When euclase (BeAlSiO₄(OH)) is calculated with rVV10, the unit cell volume (36 atoms) is 321.8 Å³.
We ran r2SCAN on Tl2O6BrCl in R3m and found that its unit cell volume (hexagonal axes) is 526.2 Å³ and its number of formula units Z is 3.
When MnRh₂Se₄ in C2/m is calculated with r2SCAN, the unit cell volume (Z = 2) is 278.6 Å³.
When U₅N₄Te₃ in P4/mmm is calculated with PBE, the unit cell volume is 245.2 Å³, the number of atoms in the cell is 12 and the volume per atom is 20.43 Å³.
We ran r2SCAN on Zr₂TaC₂ in Fddd and found that its unit cell volume is 1168 Å³, its number of formula units Z is 16 and its volume per atom is 14.60 Å³.
We ran PBE on ZrBe₂H₂ in P3̄m1 and found that its unit cell volume is 42.05 Å³ and its number of atoms in the cell is 5.
We ran r2SCAN+rVV10 on Rh₃TlSnS₂ in R3̄m and found that its unit cell volume (hexagonal axes) is 376.5 Å³, its number of atoms in the cell is 21 and its volume per atom is 17.93 Å³.
We ran r2SCAN on NbMoCuAl₃ in R3m and found that its unit cell volume (hexagonal axes, 18 atoms) is 260.9 Å³.
When In₃SbPAs in P3m1 is calculated with PBE, the unit cell volume is 184.5 Å³, the number of atoms in the cell is 6 and the volume per atom is 30.75 Å³.
When Hf₃Sn in P6₃/mmc is calculated with PBEsol, the unit cell volume (8 atoms) is 167.4 Å³.
We ran r2SCAN+rVV10 on Tl2Ce2MnS6 in C2/m and found that its unit cell volume (Z = 2) is 596.2 Å³.
We ran PET-OMAD-S (machine-learned potential) on ordered Ba₀.₅Ca₀.₅Al₄ in C2/m (remark: doubtful) and found that its unit cell volume (20 atoms) is 437.4 Å³.
We ran PBEsol on CoFe in R3̄m and found that its unit cell volume (hexagonal axes) is 64.35 Å³ and its number of atoms in the cell is 6.
We ran EAM (force field) on L10 AgAu in P4/mmm and found that its unit cell volume (2 atoms) is 33.50 Å³.
When hexagonal HfRuP is calculated with PBEsol, the unit cell volume is 131.8 Å³ and the number of atoms in the cell is 9.
We ran r2SCAN+rVV10 on KMn₂NS in I4mm and found that its unit cell volume is 178.3 Å³ and its number of formula units Z is 2.